First-principles data

Formula & Space group & Case & Theory & Remark & Substitution energy [eV] \\
\hline
SrRh2SiGe & No. 107 & As at the Ge position, sublattice concentration 1/5 & GAM & doubtful: it includes the strain energy of another functional's geometry & 0.00 \\
NiAuTe4 & No. 10 & Al at the Au position, sublattice concentration 1/4 & MACE-MPA-0 (machine-learned potential) & - & -0.40 \\
corundum-type Ti2O3 & R-3c & Cu substituting for Ti, 1 in 16 & DFT-PBEsol & - & 3.73 \\
Sc4GeTe3 & No. 65 & In at the Ge position, sublattice concentration 1/4 & hybrid DFT (HSE06) & - & 1.64 \\